- Zn0.125Cu0.875WO4 (P2/c), random alloy: r2SCAN (remark: The cell didn't keep the structure that is given, since it was strained by 7%, so its values are those of a distorted form) density 7.77 g/cc
- tetragonal FeV<sub>2</sub>B<sub>2</sub> (P4/mbm, no. 127): r2SCAN density 6.35 g/cc, decomposition energy (negative if stable) 51 meV atom⁻¹, cohesive energy (E<sub>coh</sub>) 5.96 eV per atom, Fermi-level density of states 0.40 per eV per atom
- CuAu-ordered In<sub>0.5</sub>Al<sub>0.5</sub>As: r2SCAN+rVV10 density 4.80 g/cc, decomposition energy (negative if stable) 12 meV atom⁻¹, cohesive energy (E<sub>coh</sub>) 3.60 eV per atom
- Mn4Ni7Zn (P4/mmm): r2SCAN density 8.32 g/cc, decomposition energy (negative if stable) 27 meV atom⁻¹, cohesive energy (E<sub>coh</sub>) 4.14 eV per atom, Fermi-level density of states 0.34 per eV per atom
- rhombohedral Ta<sub>4</sub>CuNa<sub>3</sub>O<sub>12</sub> (R3, no. 146): r2SCAN density 7.53 g/cc, decomposition energy (negative if stable) 45 meV atom⁻¹, cohesive energy (E<sub>coh</sub>) 6.37 eV per atom
- monoclinic SnCdAg<sub>2</sub>SeS<sub>3</sub> (Pc, no. 7): r2SCAN+rVV10 density 5.16 g/cc, decomposition energy (negative if stable) 17 meV atom⁻¹, cohesive energy (E<sub>coh</sub>) 3.31 eV per atom
- orthorhombic PbAl<sub>3</sub>Ta<sub>2</sub> (Fmmm, no. 69): r2SCAN density 8.109 g/cc, average nearest-neighbour interatomic distance 2.790 Å, length of lattice vector a 5.661 Å, unit-cell parameter b 9.524 Å, cell parameter along the c axis 9.876 Å, Pb-site bond length averaged over the 6 nearest neighbours 2.841 Å
- amorphous Ge<sub>0.47</sub>Te<sub>0.38</sub>As<sub>0.15</sub>: r2SCAN+rVV10 (remark: a learned potential made the glass) density 5.397 g/cc, tensile modulus 34.047 GPa, mean coordination number 3.100, mean bond length 2.622 Å, formation energy per atom (E<sub>form</sub>) 0.080 eV per atom